Simulation summary

Task: estimate the DFT-HSE06 result for a complex of a substitutional Al atom and H at an interstitial site in Si.
Answer: pairing energy for Fermi energy at the valence band edge (energy released on pairing) 1.04 eV, pairing energy for Fermi energy at mid-gap (energy released on pairing) 1.04 eV, pairing energy for Fermi energy at the conduction band edge (energy released on pairing) 0.34 eV and pairing energy for neutral defects (energy released on pairing) 1.98 eV

Q: What does PBE0 give for a complex of a substitutional Mg impurity at the Sc site and a substitutional Zr impurity at the Sc site in cubic O<sub>3</sub>Sc<sub>2</sub>?
A: The pairing energy for Mg<sub>Sc</sub><sup>0</sup> + Zr<sub>Sc</sub><sup>+1</sup> -> (Mg<sub>Sc</sub>-Zr<sub>Sc</sub>)<sup>+1</sup> (energy released on pairing) is 0.10 eV, the pairing energy for Mg<sub>Sc</sub><sup>-1</sup> + Zr<sub>Sc</sub><sup>+1</sup> -> (Mg<sub>Sc</sub>-Zr<sub>Sc</sub>)<sup>0</sup> (energy released on pairing) is 0.33 eV and the pairing energy for Mg<sub>Sc</sub><sup>-1</sup> + Zr<sub>Sc</sub><sup>-1</sup> -> (Mg<sub>Sc</sub>-Zr<sub>Sc</sub>)<sup>-2</sup> (energy released on pairing) is -0.09 eV.

Q: What does DFT-HSE06 give for a complex of a substitutional B impurity at the Si site and a substitutional C impurity at the Si site in alpha-quartz O<sub>2</sub>Si (space group P3<sub>2</sub>21, trigonal)?
A: The pairing energy for B<sub>Si</sub><sup>0</sup> + C<sub>Si</sub><sup>0</sup> -> (B<sub>Si</sub>-C<sub>Si</sub>)<sup>0</sup> (energy released on pairing) is 1.00 eV and the pairing energy for B<sub>Si</sub><sup>-1</sup> + C<sub>Si</sub><sup>0</sup> -> (B<sub>Si</sub>-C<sub>Si</sub>)<sup>-1</sup> (energy released on pairing) is -0.16 eV.

Task: estimate the DFT-HSE06 result for a complex of a substitutional Te impurity at the Sb site and H at an interstitial site in GaSb (remark: the host may rearrange around Te_Sb–H_i(0); the host may rearrange around H_i(-1)).
Answer: pairing energy for Te<sub>Sb</sub><sup>+1</sup> + H<sub>i</sub><sup>-1</sup> -> (Te<sub>Sb</sub>-H<sub>i</sub>)<sup>0</sup> (energy released on pairing) 0.73 eV

Task: estimate the PBE0 result for Ca on Hf's site next to Sr on Hf's site in monoclinic HfO2 (space group P21/c) (remark: the host may rearrange around Ca_Hf–Sr_Hf(-2); the host may rearrange around Ca_Hf(0)).
Answer: pairing energy for Ca<sub>Hf</sub><sup>0</sup> + Sr<sub>Hf</sub><sup>-2</sup> -> (Ca<sub>Hf</sub>-Sr<sub>Hf</sub>)<sup>-2</sup> (energy released on pairing) 1.17 eV

Task: estimate the DFT-HSE06 result for a complex of a substitutional Mg impurity at the Cu site and a substitutional Mg impurity at the Cu site in Cu<sub>2</sub>O (space group Pn-3m, cubic).
Answer: pairing energy for Fermi energy at the valence band edge (energy released on pairing) 0.14 eV

Q: What does PBE0 give for Be on Ga's site next to Ge on Ga's site in beta-Ga2O3 (space group C2/m)?
A: The pairing energy for Be<sub>Ga</sub><sup>0</sup> + Ge<sub>Ga</sub><sup>+1</sup> -> (Be<sub>Ga</sub>-Ge<sub>Ga</sub>)<sup>+1</sup> (energy released on pairing) is 0.09 eV and the pairing energy for Be<sub>Ga</sub><sup>-1</sup> + Ge<sub>Ga</sub><sup>+1</sup> -> (Be<sub>Ga</sub>-Ge<sub>Ga</sub>)<sup>0</sup> (energy released on pairing) is 0.44 eV.

Task: estimate the DFT-r2SCAN result for a complex of antisite B on the N sublattice and a substitutional C impurity at the N site in h-BN (remark: B_N–C_N(-3) may not be converged).
Answer: pairing energy for B<sub>N</sub><sup>-2</sup> + C<sub>N</sub><sup>-1</sup> -> (B<sub>N</sub>-C<sub>N</sub>)<sup>-3</sup> (energy released on pairing) -1.79 eV